Compound  Space group  Method  Result
orthorhombic SrZnP14  Pnma, #62  r²SCAN  effective mass of electrons along the crystallographic b axis 0.49 mₑ; electron effective mass me* along the c direction 0.72 mₑ; electron m* (∥ a) 5.1 mₑ
tetragonal K2TlCd2F7  I4/mmm, #139  r²SCAN  effective mass of electrons in the (001) plane 0.68 mₑ; electron effective mass me* along the c direction 0.67 mₑ